DFT results

We ran a learned potential, harmonic, at constant volume, on a structure that the potential relaxed and DFT didn't on Li₂TiWO₆ (space group R3) and found that its harmonic vibrational heat capacity at T = 298 K using a machine-learning force field (MLFF) is 183 J/(mol K).
When NaIn₂ (space group Imma) is calculated with a learned potential, harmonic, at constant volume, on a structure that the potential relaxed and DFT didn't, the harmonic vibrational heat capacity at T = 298 K using a machine-learning force field (MLFF) is 73.2 J/(mol K).
We ran a learned potential, harmonic, at constant volume, on a structure that the potential relaxed and DFT didn't on ZrOsH6 (space group F-43m) (element: H) and found that its harmonic vibrational heat capacity at T = 298 K using a machine-learning force field (MLFF) is 87.2 J/(mol K).
When KCdSb (space group P4/nmm) (element: K) is calculated with a learned potential, harmonic, at constant volume, on a structure that the potential relaxed and DFT didn't, the harmonic vibrational heat capacity at T = 298 K using a machine-learning force field (MLFF) is 73.2 J/(mol K).